Calculated properties

Q: What does HISS give for ZnCrP2O7 (No. 1) (remark: another spin order may be lower)?
A: The total spin moment is 4.00 μB/formula unit.

Task: estimate the DFT (LDA) result for Ni4TiPbO8 (No. 216) (remark: not the ground state).
Answer: total magnetic moment 7.46 μB per formula unit

Task: estimate the DFT (r2SCAN) result for LiScSiO4 (No. 63).
Answer: net magnetic moment 0.00 μB/formula unit

Task: estimate the DFT (PBE) result for CaZrCo10 (No. 191) (remark: another spin order may be lower).
Answer: total spin moment 14.71 μB per formula unit

Task: estimate the DFT (r2SCAN) result for La2ScTiGe2 (No. 71).
Answer: magnetic moment 3.17 μB per formula unit

Task: estimate the r²SCAN+rVV10 result for NbCI (Pmmn).
Answer: net moment 0.00 μB/formula unit

Task: estimate the r²SCAN+rVV10 result for MnGa (No. 63) (remark: another spin order may be lower).
Answer: magnetic moment per formula unit 3.32 μB

Q: What does r²SCAN+U give for LiAc2FeO6 (Fm-3m)?
A: The net moment per formula unit is 0.00 μB.

Q: What does DFT (r2SCAN) give for TbBi2O4Br (P4/mmm) (remark: 4f moments left out)?
A: The total spin moment per formula unit is 0.00 μB.

Task: estimate the r²SCAN+rVV10 result for Na2La2SnSe5 (No. 8).
Answer: total magnetic moment 0.00 μB per formula unit

Q: What does DFT (r2SCAN) give for K4CaI6 (R-3c)?
A: The net moment is 0.00 μB per formula unit.

Q: What does r²SCAN+U give for Mg11Mo12O48 (No. 12)?
A: The magnetic moment per formula unit is 0.00 μB.